Calculated properties

Task: estimate the PET-MAD-S 1.6 (machine-learned potential) result for zinc-blende BP (under uniaxial strain of -1% in the [110] direction).
Answer: strain energy E$_{s}$ 1.324 meV atom⁻¹ and uniaxial stress (+ tensile, − compressive) -3.737 GPa

Task: estimate the DFT-r2SCAN result for LiScCl3 (Fddd).
Answer: mass density 2.51 g/cm^3, energy above the lowest-energy combination of other phases 53 meV atom⁻¹ and cohesive energy (E$_{coh}$) 4.00 eV per atom